Simulation summary

Within HSE06 + SOC, mobile electrons in AgBO2 (silver metaborate) (C2/c) is found to have a thermoelectric power at 900 K and a carrier density of 1e+18 cm⁻³ of -621 μV/K, a thermoelectric power at 900 K and a carrier density of 1e+19 cm⁻³ of -423 μV/K, a thermoelectric power at 900 K and a carrier density of 1e+20 cm⁻³ of -232 μV/K and a thermoelectric power at 900 K and a carrier density of 1e+21 cm⁻³ of -82 μV/K.

Within HSE06 + SOC, holes in AgInP2Se6 (P-31c) is found to have a thermoelectric power at 900 K and a carrier density of 1e+18 cm⁻³ of 762 μV/K, a thermoelectric power at 900 K and a carrier density of 1e+19 cm⁻³ of 567 μV/K, a thermoelectric power at 900 K and a carrier density of 1e+20 cm⁻³ of 369 μV/K and a thermoelectric power at 900 K and a carrier density of 1e+21 cm⁻³ of 176 μV/K.

Within r2SCAN + SOC, mobile electrons in SrBi2B4O10 (P-1) (remark: The electrons are so heavy that they may hop rather than move in bands, which the calculation assumes) is found to have a thermoelectric power at 900 K and a carrier density of 1e+18 cm⁻³ of -748 μV/K, a thermoelectric power at 900 K and a carrier density of 1e+19 cm⁻³ of -550 μV/K, a thermoelectric power at 900 K and a carrier density of 1e+20 cm⁻³ of -351 μV/K and a thermoelectric power at 900 K and a carrier density of 1e+21 cm⁻³ of -149 μV/K.

Within HSE06 + SOC, electrons in Ba4Sn2O (P21/m) is found to have a thermoelectric power at 900 K and a carrier density of 1e+18 cm⁻³ of -24 μV/K, a thermoelectric power at 900 K and a carrier density of 1e+19 cm⁻³ of -27 μV/K, a thermoelectric power at 900 K and a carrier density of 1e+20 cm⁻³ of -55 μV/K and a thermoelectric power at 900 K and a carrier density of 1e+21 cm⁻³ of -77 μV/K.

Electrons in BiRhTeO6 (P-31c) was studied in r2SCAN + SOC (remark: The undoped crystal's own electrons and holes change the coefficient by 10 μV/K or more up to 10¹⁸ per cm³ at 900 K, and the second set's often at heavier doping and lower temperature too. Those values hang on the gap, and on giving electrons and holes the same relaxation time. r2SCAN usually makes a gap too narrow. HSE06 gives these bands a gap of 2.36 eV), where its thermoelectric power at 900 K and a carrier density of 1e+18 cm⁻³ equals -675 μV/K, its thermoelectric power at 900 K and a carrier density of 1e+19 cm⁻³ equals -520 μV/K, its thermoelectric power at 900 K and a carrier density of 1e+20 cm⁻³ equals -323 μV/K and its thermoelectric power at 900 K and a carrier density of 1e+21 cm⁻³ equals -133 μV/K.

Mobile electrons in Ba3TeS2 (P-3m1) was studied in HSE06 + SOC, where its thermoelectric power at 900 K and a carrier density of 1e+18 cm⁻³ equals -638 μV/K, its thermoelectric power at 900 K and a carrier density of 1e+19 cm⁻³ equals -440 μV/K, its thermoelectric power at 900 K and a carrier density of 1e+20 cm⁻³ equals -247 μV/K and its thermoelectric power at 900 K and a carrier density of 1e+21 cm⁻³ equals -83 μV/K.

Within r2SCAN + SOC, p-type carriers in HP2-silicon disulfide is found to have a thermoelectric power at 900 K and a carrier density of 1e+18 cm⁻³ of 801 μV/K, a thermoelectric power at 900 K and a carrier density of 1e+19 cm⁻³ of 603 μV/K, a thermoelectric power at 900 K and a carrier density of 1e+20 cm⁻³ of 405 μV/K and a thermoelectric power at 900 K and a carrier density of 1e+21 cm⁻³ of 210 μV/K.

P-type carriers in Ruddlesden–Popper Cs2SnI2Cl2 (I4/mmm) was studied in HSE06 + SOC, where its thermoelectric power at 900 K and a carrier density of 1e+18 cm⁻³ equals 527 μV/K, its thermoelectric power at 900 K and a carrier density of 1e+19 cm⁻³ equals 328 μV/K and its thermoelectric power at 900 K and a carrier density of 1e+20 cm⁻³ equals 135 μV/K.